{"compound": "PbGeP2", "space_group": "I-42d", "method": "HSEsol", "unit cell volume (16 atoms) [Å³]": 366.4, "volume per atom [Å³]": 22.90}